DFT results

1. LiAg2Al3O6 (space group C2/m): PBEsol aggregate shear-wave velocity VS 3.255 km s⁻¹, Debye temperature derived from elastic moduli 494.9 K